{"compound": "NbCoNiAl", "space_group": "F-43m", "system": "-1% uniaxial strain along [111]", "method": "WC", "density of states within about 0.2 eV of the Fermi energy [states/eV per atom]": 1.038, "⟨v_F⟩ [10⁵ m/s]": 2.070, "spin polarization near the Fermi level [%]": -19.98, "maximum atom-resolved spin moment [μB]": 0.445}
{"compound": "tetragonal TiPdCu", "space_group": "I4mm, tetragonal", "method": "r²SCAN+SOC", "density of states within about 0.2 eV of the Fermi energy [states/eV per atom]": 0.521, "⟨v_F⟩ [10⁵ m/s]": 3.323}
{"compound": "trigonal In2AgSn2", "space_group": "P3m1, trigonal", "method": "HSE06", "density of states within about 0.2 eV of the Fermi energy [states/eV per atom]": 0.429}
{"compound": "orthorhombic Co4Pt3Ni", "space_group": "Immm, orthorhombic", "method": "r²SCAN-L", "density of states within about 0.2 eV of the Fermi energy [states/eV per atom]": 0.892, "spin polarization near the Fermi level [%]": -67.71, "maximum atom-resolved spin moment [μB]": 1.928}
{"compound": "cubic HfZr3C4", "space_group": "Pm-3m, cubic", "method": "OFR2", "density of states within about 0.2 eV of the Fermi energy [states/eV per atom]": 0.137}
{"compound": "tetragonal InAl8", "space_group": "I4/mmm, tetragonal", "system": "(100) facet, 13.2 Å film", "method": "r2SCAN", "density of states within about 0.2 eV of the Fermi energy [states/eV per atom]": 0.377}
{"compound": "trigonal Ti3SSe2Te3", "space_group": "P3m1, trigonal", "method": "r²SCAN+rVV10", "density of states within about 0.2 eV of the Fermi energy [states/eV per atom]": 0.364}
{"compound": "orthorhombic platinum monoboride (PtB)", "space_group": "Cmcm, orthorhombic", "system": "on the lattice of NiB", "method": "HSE06", "density of states within about 0.2 eV of the Fermi energy [states/eV per atom]": 0.133}
{"compound": "orthorhombic HfNb2Mo3", "space_group": "Amm2, orthorhombic", "method": "r²SCAN+SOC", "density of states within about 0.2 eV of the Fermi energy [states/eV per atom]": 0.867}
{"compound": "trigonal Hf2TaNbN4", "space_group": "P3m1, trigonal", "method": "AM05", "density of states within about 0.2 eV of the Fermi energy [states/eV per atom]": 0.290}
{"compound": "tetragonal Co4Ga", "space_group": "I4/m, tetragonal", "system": "-1.2% biaxial strain in the (001) plane", "method": "HSE06", "density of states within about 0.2 eV of the Fermi energy [states/eV per atom]": 0.289, "spin polarization near the Fermi level [%]": -24.63, "maximum atom-resolved spin moment [μB]": 1.776}
{"compound": "orthorhombic FeCoNi3", "space_group": "Imm2, orthorhombic", "method": "PBEsol", "density of states within about 0.2 eV of the Fermi energy [states/eV per atom]": 0.839, "spin polarization near the Fermi level [%]": -61.16, "maximum atom-resolved spin moment [μB]": 2.616}
{"compound": "PdNiCuSi", "space_group": "I-4m2", "system": "on the lattice of PdNiCuGa", "method": "LDA", "density of states within about 0.2 eV of the Fermi energy [states/eV per atom]": 0.498, "⟨v_F⟩ [10⁵ m/s]": 5.578, "maximum atom-resolved spin moment [μB]": 0.000}
{"compound": "tetragonal V2Mn3Al", "space_group": "P4/mmm, tetragonal", "system": "(110) facet, 8.1 Å film", "method": "r²SCAN+rVV10", "remark": "doubtful", "density of states within about 0.2 eV of the Fermi energy [states/eV per atom]": 0.565, "spin polarization near the Fermi level [%]": -0.56, "maximum atom-resolved spin moment [μB]": 3.612}
{"compound": "CaCo3SnGe", "space_group": "P-6m2", "method": "mBEEF", "density of states within about 0.2 eV of the Fermi energy [states/eV per atom]": 0.635}
{"compound": "monoclinic FeIr2", "space_group": "C2/m, monoclinic", "method": "PBEsol", "remark": "not the ground state", "density of states within about 0.2 eV of the Fermi energy [states/eV per atom]": 1.136, "spin polarization near the Fermi level [%]": 13.20, "maximum atom-resolved spin moment [μB]": 2.019}
{"compound": "tetragonal Ru8Ge", "space_group": "I4/mmm, tetragonal", "method": "AM05", "density of states within about 0.2 eV of the Fermi energy [states/eV per atom]": 0.887}
{"compound": "orthorhombic YNiB2", "space_group": "Amm2, orthorhombic", "method": "PBEsol", "density of states within about 0.2 eV of the Fermi energy [states/eV per atom]": 0.670, "⟨v_F⟩ [10⁵ m/s]": 2.590, "Hill-averaged shear modulus G_H [GPa]": 63.13, "polycrystalline Young's modulus (Hill) [GPa]": 164.3, "isotropic Poisson ratio (VRH)": 0.301, "polycrystalline P-wave velocity [km s⁻¹]": 6.481}
{"compound": "cubic MnRh2Ga", "space_group": "Fm-3m, cubic", "system": "+1.5% uniaxial strain along [001], other dimensions held", "method": "r2SCAN", "density of states within about 0.2 eV of the Fermi energy [states/eV per atom]": 0.580, "⟨v_F⟩ [10⁵ m/s]": 3.297, "spin polarization near the Fermi level [%]": 59.73, "maximum atom-resolved spin moment [μB]": 3.888, "energy difference ΔE with respect to the unstrained lattice [meV atom⁻¹]": 2.579, "uniaxial stress σ (positive in tension) [GPa]": 4.023}
{"compound": "cubic Zr3ZnC", "space_group": "Pm-3m, cubic", "method": "PBEsol", "density of states within about 0.2 eV of the Fermi energy [states/eV per atom]": 0.499, "Hill-averaged shear modulus G_H [GPa]": 93.49, "polycrystalline Young's modulus (Hill) [GPa]": 229.9, "elastic tensor component C11 [GPa]": 315.1, "elastic tensor component C12 [GPa]": 55.10, "elastic tensor component C44 [GPa]": 74.78}
{"compound": "trigonal Ti2SSe2Te", "space_group": "P3m1, trigonal", "method": "PBEsol+SOC", "density of states within about 0.2 eV of the Fermi energy [states/eV per atom]": 0.401}
{"compound": "rhombohedral SbP3", "space_group": "R32, rhombohedral", "system": "on the lattice of AsP3", "method": "rSCAN", "density of states within about 0.2 eV of the Fermi energy [states/eV per atom]": 0.387, "⟨v_F⟩ [10⁵ m/s]": 4.469}
{"compound": "NbMo2Se4Te2", "space_group": "P3m1", "method": "rev-vdW-DF2", "density of states within about 0.2 eV of the Fermi energy [states/eV per atom]": 0.435, "spin polarization near the Fermi level [%]": -7.66, "maximum atom-resolved spin moment [μB]": 0.252}
{"compound": "tetragonal CaPt3P", "space_group": "I4mm, tetragonal", "method": "optB88-vdW", "density of states within about 0.2 eV of the Fermi energy [states/eV per atom]": 0.603}
{"compound": "tetragonal TiGaAl2", "space_group": "I4/mmm, tetragonal", "method": "LDA", "density of states within about 0.2 eV of the Fermi energy [states/eV per atom]": 0.386, "⟨v_F⟩ [10⁵ m/s]": 5.231}
{"compound": "MgZr2Rh", "space_group": "P4mm", "system": "at 4.5 GPa", "method": "optB88-vdW", "density of states within about 0.2 eV of the Fermi energy [states/eV per atom]": 0.493, "⟨v_F⟩ [10⁵ m/s]": 4.067}
{"compound": "monoclinic Co2NiSn3", "space_group": "C2/m, monoclinic", "system": "on the lattice of Co2NiAl3", "method": "PBEsol", "density of states within about 0.2 eV of the Fermi energy [states/eV per atom]": 0.531}
{"compound": "W3As4", "space_group": "I4/mmm", "system": "on the lattice of W3Si4", "method": "r²SCAN+SOC", "density of states within about 0.2 eV of the Fermi energy [states/eV per atom]": 0.449}
{"compound": "Hf2Si", "space_group": "P-62m", "method": "r2SCAN", "density of states within about 0.2 eV of the Fermi energy [states/eV per atom]": 0.376, "Hill-averaged shear modulus G_H [GPa]": 91.33, "polycrystalline Young's modulus (Hill) [GPa]": 226.5, "energy per atom referenced to the I4/mcm structure [meV atom⁻¹]": 76.48, "isotropic Poisson ratio (VRH)": 0.240, "polycrystalline P-wave velocity [km s⁻¹]": 4.862}
{"compound": "hexagonal YPdGa", "space_group": "P-62m, hexagonal", "method": "AM05", "remark": "doubtful", "density of states within about 0.2 eV of the Fermi energy [states/eV per atom]": 0.667}
{"compound": "Ti2TaVN2", "space_group": "P4mm", "system": "-1.5% biaxial strain in the (100) plane", "method": "LDA", "density of states within about 0.2 eV of the Fermi energy [states/eV per atom]": 0.443, "energy difference ΔE with respect to the unstrained lattice [meV atom⁻¹]": 7.735, "average in-plane stress (tensile positive) [GPa]": -6.844}
{"compound": "trigonal Al2TaC3", "space_group": "P-3m1, trigonal", "method": "LDA", "density of states within about 0.2 eV of the Fermi energy [states/eV per atom]": 0.305}